Simulation summary

| compound | symmetry | case | method | remark | result |
|---|---|---|---|---|---|
| Mo4Se6TeS | P1, #1 | - | HSE06+D3(BJ) | - | electronic density of states near the Fermi level (within about 0.4 eV) 0.145 states/eV per atom |
| Os2TaAl | P-3m1, #164 | - | DFT (r2SCAN) | - | signed distance to the hull of all other phases (positive above) 39 meV/atom; density of states at the Fermi level 0.13 per eV per atom |
| YSc2P3 | P-3m1 | - | DFT (r2SCAN) | - | volume-normalized absorption cross section of a small nanosphere in water (400–700 nm) 13 μm²/μm³; volume-normalized absorption cross section of a small nanosphere in water (700–1350 nm) 4.1 μm²/μm³ |
| Ta3Nb4Pd | Pmmm, #47 | - | DFT (r2SCAN) | - | L* (CIELAB colour) 82; CIELAB red-green coordinate a* -1; b* 6; CIELAB chroma C* 7 |
| amorphous Zn31Mg30In29Ga10 oxide | - | - | r2SCAN+rVV10 | a learned potential made the glass | average Born dynamical charge of gallium 2.83 e; average Born dynamical charge of indium 3.11 e; average Born dynamical charge of magnesium 2.02 e; average Born dynamical charge of oxygen -2.04 e; average Born dynamical charge of zinc 2.06 e |
| NiRu3As4 | Pm, #6 | - | DFT (r2SCAN) | - | Im ε_inter at ħω = 3 eV 16; Im ε_inter at ħω = 5 eV 15 |
| TiAt2 | P-3m1, #164 | - | hybrid DFT (HSE06) | - | calculated bandgap energy 2.3 eV |
| MoTeO6 | R-3, #148 | vacancy on the oxygen sublattice (V_O) | r2SCAN with HSE06 band edges | further charges may be stable | ZPL position for hole capture by a center of charge 0 1.44 eV; relaxation energy E_rel (hole capture, initial charge 0) 0.77 eV; classical barrier ΔEb for non-radiative hole capture in the 0 charge state 0.15 eV; emission maximum assuming radiative hole capture by a center of charge 0 0.67 eV |